Simulation summary

| Crystal | Space group | Case | Theory | Remark | Result |
|---|---|---|---|---|---|
| Ca4CuP3 | P63/mmc | - | r2SCAN | - | linear pressure coefficient of Eg -21.5 meV/GPa; theoretical band gap volume deformation potential 1.09 eV; theoretical change in the smallest direct energy gap per unit volumetric strain -4.01 eV; K 50.8 GPa |
| half-Heusler YAuSn | F-43m | - | r²SCAN shifted to the HSE06 gap | - | long-wavelength index of refraction 4.17; high-frequency dielectric constant ε∞ 17.4; index of refraction at 589 nm 5.26; lowest photon energy with direct absorption coefficient α_dir ≥ 1 μm⁻¹ 1.48 eV; theoretical absorption onset relative to the band gap 1.29 eV; lowest photon energy with direct absorption coefficient α_dir ≥ 10 μm⁻¹ 1.72 eV |
| Rb2Cd(SeO3)2 | R-3m, rhombohedral | at 300 K | r2SCAN | - | phonon thermal conductivity (κph) 1.4 W/m·K; lattice thermal conductivity κl in the absence of isotopic disorder 1.4 W/m·K; lattice thermal conductivity at a grain size of 100 nm 1.2 W/m·K; thermal diffusivity due to phonons 0.70 mm²/s; CV/V 1.98 MJ/(m³ K); anharmonic linewidth/frequency (heat-capacity-weighted, %) 5.5 |
| Sr2PtSn2 | C2/m | (001) surface, ending in SrSn over Sr | r2SCAN | - | E_surf 0.70 J/m² |
| Zr5In3S | P63/mcm | - | r2SCAN | - | imaginary part of the interband dielectric function at 0.5 eV 54; imaginary part of the interband dielectric function at 0.75 eV 31; imaginary part of the interband dielectric function at 1 eV 24; imaginary part of the interband dielectric function at 1.25 eV 26; imaginary part of the interband dielectric function at 1.5 eV 27; imaginary part of the interband dielectric function at 2 eV 18 |
| elpasolite Cs2KFeF6 | - | - | r²SCAN+U | - | single-axis rms displacement u_rms (Cs, 298 K) 0.133 Å; single-axis rms displacement u_rms (K, 298 K) 0.109 Å; single-axis rms displacement u_rms (Fe, 298 K) 0.093 Å; single-axis rms displacement u_rms (F, 298 K) 0.150 Å |
| CdGaSbTe | R3m, rhombohedral | +2.25% biaxial strain in the (0001) plane, other dimensions held | optB88-vdW | - | strain energy 9.073 meV per atom; avg. in-plane stress (+ = tension) 1.768 GPa |
| Cmcm ZrSi2(010) on Pna21 MgSiN2(010) | - | - | r²SCAN+rVV10 with HSE06 band edges | this method failed a lab check: a barrier's change between two metals on one substrate | Ec − EF at the interface 2.44 eV; EF − Ev at the interface 3.15 eV |